Calculated properties

Within r²SCAN shifted to the HSE06 gap, NaSrFeH6 (F-43m) is found to have a refractive index at long wavelengths of 1.79, an electronic permittivity of 3.21, a refractive index at 589 nm of 1.82, a Abbe number of 34, an onset of direct absorption at 1 per μm of 4.29 eV and a calculated onset above band gap of 0.91 eV.
Within r²SCAN+rVV10 shifted to the HSE06 gap, C₈H₁₄N₂O₂ (P1̄) is found to have a refractive index at long wavelengths of 1.69, an electronic permittivity of 2.85, a refractive index at 589 nm of 1.72, a birefringence at long wavelengths of 0.312, a birefringence at 589 nm of 0.365 and a Abbe number of 25.
Within r²SCAN shifted to the HSE06 gap, SrB₂Se₄ (Cc) is found to have a refractive index at long wavelengths of 2.34, an electronic permittivity of 5.47, a refractive index at 589 nm of 2.46, a birefringence at long wavelengths of 0.122, a birefringence at 589 nm of 0.139 and a Abbe number of 14.
α-LiUO2(PO4) (P-1) was studied in r²SCAN shifted to the HSE06 gap, where its refractive index at long wavelengths equals 1.77, its electronic permittivity equals 3.15, its refractive index at 589 nm equals 1.81, its birefringence at long wavelengths equals 0.081, its birefringence at 589 nm equals 0.076 and its Abbe number equals 35.
CsSnI₃ (Pnma) was studied in r²SCAN+rVV10 shifted to the HSE06 gap, where its refractive index at long wavelengths equals 2.58, its electronic permittivity equals 6.65, its refractive index at 589 nm equals 3.07, its birefringence at long wavelengths equals 0.138, its birefringence at 589 nm equals 0.279 and its onset of direct absorption at 1 per μm equals 1.12 eV.
Within r²SCAN+rVV10 shifted to the HSE06 gap, CaPS₄ (P1̄) is found to have a refractive index at long wavelengths of 2.17, an electronic permittivity of 4.71, a refractive index at 589 nm of 2.26, a birefringence at long wavelengths of 0.182, a birefringence at 589 nm of 0.212 and a Abbe number of 17.
PbAcO₂Br (I4mm) was studied in r²SCAN+rVV10 shifted to the HSE06 gap, where its refractive index at long wavelengths equals 2.13, its electronic permittivity equals 4.55, its refractive index at 589 nm equals 2.20, its birefringence at long wavelengths equals 0.050, its birefringence at 589 nm equals 0.049 and its Abbe number equals 23.
Na₂BaPuBr₈ (P2/m) was studied in r²SCAN+rVV10 shifted to the HSE06 gap, where its refractive index at long wavelengths equals 1.88, its electronic permittivity equals 3.52, its refractive index at 589 nm equals 1.98, its birefringence at long wavelengths equals 0.049, its birefringence at 589 nm equals 0.168 and its onset of direct absorption at 1 per μm equals 1.37 eV.